DFT results

At the r2SCAN+rVV10 shifted to the HSE06 gap level, Hg3As2Br2 [P-1, No. 2] shows a theoretical blueshift of the absorption onset from the bandgap of 0.44 eV, an energy at which direct absorption first reaches 10 per micrometre of 2.46 eV, an α_direct at λ = 589 nm of 3.6 per μm and an ideal solar cell efficiency for a 0.5 μm thick absorber with direct absorption only of 17.6 %.

According to DFT (r2SCAN), YCoC2 [Amm2] has a theoretical bandgap energy of 0.00 eV.

According to DFT (r2SCAN), SrScNi10 [Pmmm, No. 47] has a site-resolved magnetic moment (Sr) of -0.04 μB and a site-resolved magnetic moment (Sc) of -0.12 μB.

According to r2SCAN+rVV10, Rb2TlTcI8 [P2/m, No. 10] has a principal component of the electric field gradient at the technetium site of 3.95 ×10²¹ V/m², a technetium electric field gradient (EFG) asymmetry parameter of 0.26, an absolute value of the nuclear quadrupole coupling constant of technetium of 12.3 MHz and a position of the highest-frequency peak in the technetium NQR spectrum of 2.04 MHz.

According to r2SCAN+U, Tl2FeTiO6 [R3, No. 146] has a Tl 6s contribution to N(EF) in states per eV per Tl atom of 0.30, a Tl 6p contribution to N(EF) in states per eV per Tl atom of 0.020, a Fe 3d contribution to N(EF) in states per eV per Fe atom of 0.12, a Ti 3d contribution to N(EF) in states per eV per Ti atom of 0.12 and an O 2p contribution to N(EF) in states per eV per O atom of 0.072.

At the DFT (r2SCAN) level, LaCdTl [P6_3/mmc, No. 194] shows a bulk modulus B of 54 GPa.

According to r2SCAN+U, MgMn4Si8O22 [P-1, No. 2] has a largest spin magnetic moment in an atom-centered sphere of 3.96 μB.

At the r2SCAN+rVV10 level, LaBi2Cu2O4Te2 [I4/mmm, No. 139] shows an unscreened free-electron (Drude) plasma energy of 2.53 eV, a lowest unscreened intraband plasma energy over electric-field directions of 0.37 eV, a lowest plasmon energy of 1.37 eV, an above-plasmon transparency window width of 0.36 eV, a fraction of incident sunlight absorbed by an opaque specimen of 69 % and a visible light transmission (VLT) through a 10 nm film of 60 %.

At the DFT (r2SCAN) level, YRh2In2 [P2_1/m, No. 11] shows an imaginary dielectric function ε2 (interband only) at 3 eV of 10 and an imaginary dielectric function ε2 (interband only) at 5 eV of 7.8.

According to DFT (PBEsol), AlSc2Zr [P4/mmm, No. 123] has a lowest q = 0 optical phonon frequency ν_opt (minus sign if imaginary) of 149.4 cm-1, a phonon-induced electrical resistivity parallel to the basal plane at 300 K of 39.79 μΩ cm, a ρc (phonon-limited, 300 K) of 67.41 μΩ cm, an electron-phonon coupling constant λ of 0.518 and a mean free path le of conduction electrons at 300 K of 2.986 nm.

According to DFT (r2SCAN), La4Ge3 [I-43d, No. 220] has an elastic shear modulus of 30.3 GPa, a Young's modulus of 76.1 GPa, a Poisson ratio (ν) of 0.25, a mass density of 6.19 g/cc, a B of 51.8 GPa and a universal anisotropic index of 0.16.

At the r2SCAN+rVV10 level, Ge27Sb25S24Se24 glass (remark: a learned potential made the glass) shows a ⟨Z*⟩ of Ge of 2.21 e, a ⟨Z*⟩ of S of -2.11 e, a ⟨Z*⟩ of Sb of 1.41 e and a ⟨Z*⟩ of Se of -1.82 e.

At the r2SCAN+rVV10 level, PbEu2S3 [P-3m1, No. 164] shows a site-resolved magnetic moment (Eu) of 6.79 μB.

According to optB88-vdW, HfFe5 [F-43m, No. 216] (pressurized to 5 GPa) has a N(E) within ~0.2 eV of EF of 0.993 states/eV per atom, a spin polarization near the Fermi level of -26.77 % and a largest single-site spin moment (m_max) of 2.725 μB.

At the r2SCAN+rVV10 level, a (001)-oriented surface of Na6Zn(SO4)4·2H2O [P-1, No. 2] shows a surface energy σ of 0.42 J/m^2.

At the DFT (r2SCAN) level, a (010)-oriented surface of P2Te2O9 [Cc, No. 9] (O termination above Te) shows an outward shift δz of outer O atoms with respect to mid-slab of 0.12 Å.

At the B1WC level, Cd2HgS2Te [Imm2, No. 44] (+3% equibiaxial strain in (010)) shows a theoretical Eg^dir of 0.890 eV.

According to r2SCAN+rVV10, a (130)-oriented surface of KSc3O5 [Cmcm, No. 63] has a surface ionisation energy of 4.86 eV.

According to r2SCAN+rVV10 with HSE06 band edges, As vacancy in GeAsSe [Pnna] has a zero-phonon transition energy for electron capture by the q = 0 defect of 1.40 eV and a mean phonon energy Eph for capture of an electron by the 0 charge state of 15 meV.

At the r2SCAN+U+rVV10 level, Rb3CaMn2Br9 [P-3m1, No. 164] shows a conduction-band effective mass of 0.81 m_0.

At the r2SCAN+rVV10 level, C5H6N2O4 [C2/c, No. 15] shows a 11 component of the elastic stiffness tensor in Voigt notation of 39.6 GPa, a 12 component of the elastic stiffness tensor in Voigt notation of 8.1 GPa, a 13 component of the elastic stiffness tensor in Voigt notation of 10.1 GPa, a 22 component of the elastic stiffness tensor in Voigt notation of 37.2 GPa, a 23 component of the elastic stiffness tensor in Voigt notation of 4.3 GPa and a 33 component of the elastic stiffness tensor in Voigt notation of 23.6 GPa.

According to DFT (r2SCAN), NaGeTaO5 [C2/c, No. 15] has a 11 component of the elastic stiffness tensor in Voigt notation of 92.7 GPa, a 12 component of the elastic stiffness tensor in Voigt notation of 68.3 GPa, a 13 component of the elastic stiffness tensor in Voigt notation of 47.8 GPa, a 22 component of the elastic stiffness tensor in Voigt notation of 223 GPa, a 23 component of the elastic stiffness tensor in Voigt notation of 69.9 GPa and a 33 component of the elastic stiffness tensor in Voigt notation of 226 GPa.

At the BEEF-vdW level, Mg3Sn5O13 [P-1, No. 2] shows a net magnetization of 0.00 Bohr magnetons per atom.

At the r2SCAN+rVV10 level, a random alloy of Cu2ZnSi0.083Ge0.917Te4 [I-42m, No. 121] shows an average first-neighbour Si–Te interatomic distance of 2.56 Å and an average first-neighbour Ge–Te interatomic distance of 2.63 Å.

According to r2SCAN+rVV10, TlSrZnBr5 [C2/c] has a principal component of the electric field gradient at the zinc site of -1.12 ×10²¹ V/m², a zinc electric field gradient (EFG) asymmetry parameter of 0.62, an absolute value of the nuclear quadrupole coupling constant of zinc of 3.30 MHz and a position of the highest-frequency peak in the zinc NQR spectrum of 0.929 MHz.

According to DFT (r2SCAN), Pt12In3Sn [P4/mmm, No. 123] has an imaginary dielectric function ε2 (interband only) at 3 eV of 15 and an imaginary dielectric function ε2 (interband only) at 5 eV of 6.9.

At the DFT (r2SCAN) level, Ce2PH2Cl [P-3m1, No. 164] shows a principal component of the electric field gradient at the phosphorus site of -0.36 ×10²¹ V/m², a phosphorus electric field gradient (EFG) asymmetry parameter of 0.34, a principal component of the electric field gradient at the hydrogen site of -0.38 ×10²¹ V/m², a hydrogen electric field gradient (EFG) asymmetry parameter of 0.00, an absolute value of the nuclear quadrupole coupling constant of hydrogen of 0.026 MHz and a position of the highest-frequency peak in the hydrogen NQR spectrum of 0.020 MHz.

According to r2SCAN+U+rVV10, CdFe2I2Br6 [P-3] has a shortest Fe–Br distance of 2.40 Å, a shortest Fe–I distance of 2.48 Å and a shortest Cd–Br distance of 2.78 Å.

According to r2SCAN+rVV10, C3H9Cl2N5 [P-1, No. 2] has a theoretical bandgap energy of 4.16 eV.

According to r2SCAN+rVV10 shifted to the HSE06 gap, C18H18N2 [P-1, No. 2] has a long-wavelength refractive index of 1.83, an optical permittivity ε_opt of 3.33, a real refractive index (589 nm) of 1.90, a birefringence in the long-wavelength limit of 0.440, a 589 nm birefringence of 0.537 and a reciprocal dispersive power of 14.

At the DFT (r2SCAN) level, Ir5B4 [P6_3/mmc, No. 194] shows a lattice vibrational free energy at 50 K of 52 meV atom⁻¹, a lattice vibrational free energy at 100 K of 49 meV atom⁻¹, a lattice vibrational free energy at 200 K of 35 meV atom⁻¹, a lattice vibrational free energy at 298 K of 13 meV atom⁻¹, a lattice vibrational free energy at 600 K of -95 meV atom⁻¹ and a lattice vibrational free energy at 1000 K of -294 meV atom⁻¹.

At the DFT (r2SCAN) level, Nb3ZnC [Cmcm] shows an atomic volume of 14.8 A^3/atom.